Computed values

compound, symmetry, theory, result
Cs₃AgI₄, "I-43m, No. 217", r2SCAN+rVV10, unit cell volume 713.1 Å³; number of atoms in the cell 16
VNiSi₃, "P2/m, No. 10", GGA-PBEsol, unit cell volume 136.7 Å³; number of formula units Z 2
ZnBiAlSeTe3, P1, GGA-PBEsol, unit cell volume 212.3 Å³; number of formula units Z 1
NaAsSe2, Pbca, r2SCAN+D3, unit cell volume 1640 Å³; number of formula units Z 16
Nb₃MoAl₂C₂, "P3m1, No. 156", r²SCAN, unit cell volume 113.8 Å³; number of formula units Z 1; volume per atom 14.22 Å³
cubic antiperovskite Mg₃NAs, -, r²SCAN, unit cell volume (5 atoms) 73.95 Å³
Cd₃Al₂P₄, "C2/c, No. 15", GGA-PBEsol, unit cell volume (Z = 4) 774.7 Å³
Na₃TlF₇, "Cm, No. 8", r²SCAN, unit cell volume (Z = 2) 298.1 Å³
AcScTeO6, P312, PBEsol+D3(BJ), unit cell volume 129.0 Å³; number of atoms in the cell 9
LuGaF₆, "P2₁/c, No. 14", r²SCAN, unit cell volume 238.6 Å³; number of atoms in the cell 16
RhIrO₃, "P2₁/c, No. 14", r²SCAN, unit cell volume (Z = 4) 207.0 Å³
AsO2, Pnma, r2SCAN+rVV10, unit cell volume 321.4 Å³; number of atoms in the cell 24; volume per atom 13.39 Å³
BeF₂, "C2/m, No. 12", r2SCAN+rVV10, unit cell volume 1193 Å³; number of formula units Z 24
La2V2O3S2, I4/mmm, r²SCAN, unit cell volume (18 atoms) 290.7 Å³
ordered Cd₂Se₀.₅S₀.₅Po, "I-4, No. 82", HSE06, unit cell volume (16 atoms) 517.6 Å³; volume per atom 32.35 Å³
Co5Al, P-62m, r²SCAN, unit cell volume 66.54 Å³; number of formula units Z 1
CS2, Pbcn, rVV10, unit cell volume (12 atoms) 304.0 Å³
V₂GaC MAX phase, -, optB86b-vdW, unit cell volume 94.54 Å³; number of atoms in the cell 8
Hg₃Sb, "Pmmm, No. 47", GGA-PBEsol, unit cell volume (Z = 1) 97.66 Å³
La2YLuO6, P3m1, r²SCAN, unit cell volume (10 atoms) 146.2 Å³
PmSmHo₂N₄, "P2/m, No. 10", r²SCAN, unit cell volume 122.5 Å³; number of formula units Z 1; volume per atom 15.31 Å³
MoReP₂Br₂, "P-6m2, No. 187", PBE+D3(BJ), unit cell volume 107.4 Å³; number of formula units Z 1
Zr₂FeSb₂, "Pmn2₁, No. 31", r²SCAN, unit cell volume (10 atoms) 215.1 Å³; volume per atom 21.51 Å³
Sc₂CuP₂, "P6₃/mmc, No. 194", GGA-PBE, unit cell volume 167.6 Å³; number of atoms in the cell 10; volume per atom 16.76 Å³
MgZn₂O₃, "P6₃mc, No. 186", GGA-PBEsol, unit cell volume (Z = 2) 142.3 Å³
SnCSiO₆, "P2, No. 3", MACE-MPA-0 (machine-learned potential), unit cell volume (9 atoms) 121.7 Å³; volume per atom 13.53 Å³
MgSc₂GeO₆, "R3, No. 146", GGA-PBEsol, "unit cell volume (hexagonal axes, Z = 3) 317.2 Å³"
M-DyNbO₄, -, PET-OMat-S (machine-learned potential), unit cell volume (Z = 4) 304.9 Å³
HgTh₂N₂, "I4/mmm, No. 139", r²SCAN, unit cell volume 217.1 Å³; number of atoms in the cell 10; volume per atom 21.71 Å³
CaLuIr₃Si, "R-3m, No. 166", r²SCAN, "unit cell volume (hexagonal axes, 36 atoms) 609.5 Å³; volume per atom 16.93 Å³"
Li₇BiTe₂, "Immm, No. 71", r2SCAN+rVV10, unit cell volume 424.4 Å³; number of formula units Z 2
WMo₅N₃, "P3m1, No. 156", HSE12s, unit cell volume (Z = 1) 104.9 Å³